Computed values

We ran r2SCAN meta-GGA on AlSi4As (space group Pmn2_1, orthorhombic) and found that its cell volume V is 506.2 Å³ and its number of formula units Z is 4.
When NaI (sodium iodide) (space group Fm-3m, cubic) is calculated with AM05, the cell volume V (Z = 4) is 273.4 Å³.
We ran DFT-LDA on RbClF6 (space group R-3m) and found that its cell volume V (hexagonal axes) is 343.0 Å³, its number of formula units Z is 3 and its volume per atom is 14.29 Å³.
We ran MACE-MPA-0 (machine-learned potential) on TiNb2Mo5 (space group Cm, monoclinic) and found that its cell volume V (16 atoms) is 261.2 Å³.
When LaGaCO (space group R-3m) is calculated with SevenNet-l3i5+D3(BJ) (machine-learned potential), the cell volume V (hexagonal axes, Z = 6) is 370.3 Å³ and the volume per atom is 15.43 Å³.
We ran r2SCAN meta-GGA on SnGeSeTe (space group R3m, rhombohedral) and found that its cell volume V (hexagonal axes) is 337.9 Å³ and its number of formula units Z is 3.
When Sc2Co3Al (space group R-3m) is calculated with r2SCAN+rVV10, the cell volume V (hexagonal axes, Z = 3) is 261.2 Å³.
We ran r2SCAN+rVV10 on NaPt (space group P6_3/mmc, hexagonal) and found that its cell volume V (8 atoms) is 154.0 Å³ and its volume per atom is 19.25 Å³.
We ran r2SCAN+rVV10 on Zr4S2Se3Te3 (space group P3m1, trigonal) and found that its cell volume V is 324.2 Å³ and its number of formula units Z is 1.
We ran HSEsol on NaBeSb (space group P4/nmm, tetragonal) and found that its cell volume V (6 atoms) is 125.0 Å³.
When Na3LiO4 (space group Cm) is calculated with AM05, the cell volume V is 212.6 Å³ and the number of atoms in the cell is 16.
We ran DFT (PBEsol) on CuRh2Al4 (space group Cmmm, orthorhombic) and found that its cell volume V (Z = 2) is 201.5 Å³.
We ran DFT (PBEsol) on HfZrZn12In2 (space group I4/mmm, tetragonal) and found that its cell volume V is 522.2 Å³, its number of formula units Z is 2 and its volume per atom is 16.32 Å³.
When Ti4Si2CN (space group P-3m1, trigonal) is calculated with DFT (PBEsol), the cell volume V is 98.42 Å³, the number of atoms in the cell is 8 and the volume per atom is 12.30 Å³.
We ran SCAN on KTaN2 (space group I-42d) and found that its cell volume V (16 atoms) is 289.8 Å³.
We ran r2SCAN meta-GGA on B11 TiAu (space group P4/nmm) and found that its cell volume V (Z = 2) is 67.31 Å³.